First-principles data

Compound  Symmetry  Method  Remark  Result
Ge15 Nb1 O56 Sc16  R$\bar{3}$m  r2SCAN meta-GGA  -  unit-cell volume (hexagonal axes) 2685 Å³; number of atoms in the cell 264
Ir1 Ni7 Si8  Cm  GFN1-xTB (tight binding)  doubtful: it relaxed to a cell whose proportions differ from the given one's by over 8%  unit cell volume (32 atoms) 450.0 Å³
Co1 Pt1 Si2 Ti2  P2$_{1}$/m  DFT (PBEsol)  -  volume of the unit cell (Z = 2) 162.8 Å³
Cs1 Pt4 Si4  I4/m  r2SCAN meta-GGA  -  unit-cell volume 345.4 Å³; number of atoms in the cell 18; volume per atom 19.19 Å³
Ba3As14  R-3m  r2SCAN meta-GGA  -  conventional cell volume (hexagonal axes) 3705 Å³; number of formula units Z 3; volume per atom 72.65 Å³
As1 In3 N1 P1  P3m1  PET-OMAD-S (machine-learned potential)  -  cell volume (6 atoms) 136.5 Å³
Ni2VPO7  Cm  HISS  -  unit-cell volume (22 atoms) 240.9 Å³; volume per atom 10.95 Å³
RuCo4Cu  C2/m  MACE-MPA-0 (machine-learned potential)  -  unit cell volume 140.6 Å³; number of atoms in the cell 12
Cd3 Mg1 S1 Se1 Te2  Pm  r2SCAN meta-GGA  -  cell volume 243.4 Å³; number of formula units Z 1
Al1 Cu1 Pt1  P3m1  EAM (force field)  doubtful: it relaxed to a cell whose proportions differ from the given one's by over 8%  unit cell volume (Z = 1) 41.97 Å³; volume per atom 13.99 Å³
Ag1 F6 Pt1  P$\bar{1}$  r2SCAN meta-GGA  -  unit cell volume 218.1 Å³; number of atoms in the cell 16; volume per atom 13.63 Å³
SnSiO4  Pmn21  rigid-ion Morse (force field)  -  unit cell volume (12 atoms) 121.5 Å³
rock-salt LiCl  Fm$\bar{3}$m  DFT (PBEsol)  -  conventional cell volume (Z = 4) 129.6 Å³
As1 Cu1 Se2  I$\bar{4}$2d  PET-OMAD-S (machine-learned potential)  -  conventional cell volume 378.7 Å³; number of formula units Z 4
Cr1 Mg2 N3  C2/c  HSE06 hybrid DFT  -  cell volume (Z = 4) 262.1 Å³
Ir1 O6 Ta2  P$\bar{3}$m1  DFT (PBEsol)  -  volume of the conventional unit cell (Z = 1) 92.51 Å³
LaHfNO2  Pmma  MACE-MPA-0+D3(BJ) (machine-learned potential)  -  unit cell volume 138.7 Å³; number of atoms in the cell 10
Cd3 Mg1 Te4  Amm2  DFT (PBEsol)  -  unit cell volume 543.4 Å³; number of formula units Z 2; volume per atom 33.96 Å³
B1 Ga5 N6  P$\bar{6}$2m  rev-vdW-DF2  -  cell volume V (12 atoms) 154.4 Å³
In1 Mn4 Ti1  F$\bar{4}$3m  MS-B86bl  doubtful  volume of the conventional unit cell (Z = 4) 394.1 Å³
In2Al4AsSb5  P3m1  PET-OMat-S (machine-learned potential)  -  unit-cell volume 372.6 Å³; number of atoms in the cell 12
Cu3 O6 Sc1  Cmmm  r2SCAN+U  -  conventional cell volume (Z = 2) 203.4 Å³
Bi2 Cd1 K1 Mg1 Na1  Pmm2  r2SCAN meta-GGA  -  volume of the unit cell 189.8 Å³; number of formula units Z 1
Al1 Au2 Mg1  Fm$\bar{3}$m  TM  -  volume of the conventional unit cell 262.3 Å³; number of atoms in the cell 16